Simulation summary

MoP (P-6m2) (at 6 GPa) was studied in r2SCAN meta-GGA, where its intrinsic resistivity at 300 K equals 10.2 uOhm cm.